With HSE06, we obtain for FePdSb (P4/nmm) (spins up-up-down-down) (remark: doubtful) a relative energy ΔE (FM start = 0) of 159.4 meV per Fe atom.